Within r2SCAN, Ba7In(BO3)6 in R-3 is found to have a S_vib(50 K) of 86 J/(mol K), a S_vib(100 K) of 253 J/(mol K), a S_vib(200 K) of 531 J/(mol K), a S_vib(298 K) of 739 J/(mol K), a S_vib(600 K) of 1187 J/(mol K) and a S_vib(1000 K) of 1562 J/(mol K).
Within r2SCAN, SrPt4Zn8 in I4/mmm is found to have a formation energy relative to the convex hull of 45 meV atom⁻¹, a cohesive energy Ec of 3.32 eV per atom, a density of states at the Fermi energy of 0.35 per eV per atom, a band value of the electronic specific heat coefficient of 10.8 mJ/(mol K²), a theoretical density of 10.93 g/cm^3 and a formation energy E_f calculated with spin–orbit coupling (SOC) of -0.514 eV per atom.
AgMgCo2F8 in Amm2 was studied in r2SCAN+U, where its CV at 50 K equals 48 J/(mol K), its CV at 100 K equals 127 J/(mol K), its CV at 200 K equals 222 J/(mol K), its CV at 298 K equals 258 J/(mol K), its CV at 600 K equals 288 J/(mol K) and its CV at 1000 K equals 295 J/(mol K).
Within r2SCAN+rVV10, Ba5AlAt5 in C2/m is found to have a formation energy relative to the convex hull of 26 meV atom⁻¹, a density of states at the Fermi energy of 0.18 per eV per atom, a band value of the electronic specific heat coefficient of 4.8 mJ/(mol K²), a theoretical density of 5.30 g/cm^3 and a formation energy E_f calculated with spin–orbit coupling (SOC) of -1.185 eV per atom.
Ru4NiPd3P4 in P-43m was studied in PBEsol+DMFT, where its electronic specific heat coefficient equals 15.44 mJ/(mol K²).
Within r2SCAN+U, LaNiO2(O2) in P-1 is found to have a CV at 50 K of 20.4 J/(mol K), a CV at 100 K of 51.6 J/(mol K), a CV at 200 K of 93.0 J/(mol K), a CV at 298 K of 115.2 J/(mol K), a CV at 600 K of 138.6 J/(mol K) and a CV at 1000 K of 145.2 J/(mol K).
Within r2SCAN, CrRhP in Pnma is found to have a formation energy relative to the convex hull of 0.0 meV atom⁻¹, a cohesive energy Ec of 4.79 eV per atom, a density of states at the Fermi energy of 0.13 per eV per atom, a band value of the electronic specific heat coefficient of 0.93 mJ/(mol K²) and a theoretical density of 7.65 g/cm^3.
Ti2IrPtNi2Ga2 in P-4m2 was studied in PBEsol+DMFT, where its electronic specific heat coefficient equals 21.744 mJ/(mol K²).